Computed values

FMnO3Ta in Pc by r²SCAN+U => volume of the conventional unit cell 145.8 Å³, number of atoms in the cell 12
alpha-anhydrous beryllium sulfate by GGA-PBEsol => volume of the conventional unit cell (12 atoms) 142.3 Å³
La4InGa3 in R-3m by r²SCAN => unit cell volume (hexagonal axes) 668.4 Å³, number of atoms in the cell 24, volume per atom 27.85 Å³
rock-salt lanthanum monophosphide in Fm-3m by r²SCAN => volume of the conventional unit cell (8 atoms) 223.2 Å³, volume per atom 27.90 Å³
Ca2SeSnTe2 in C2/m by GGA-PBEsol (remark: doubtful: it relaxed to a cell whose proportions differ from the given one's by over 8%) => conventional cell volume (Z = 4) 711.7 Å³
As3ScSe4Te2 in Cm by rVV10 => unit cell volume (Z = 2) 537.2 Å³, volume per atom 26.86 Å³
plumbous iodide in Cmc21 by r²SCAN+rVV10 => volume of the conventional unit cell 508.9 Å³, number of formula units Z 4, volume per atom 42.41 Å³
B2 AuCd by PBE+D4 => unit cell volume 37.25 Å³, number of atoms in the cell 2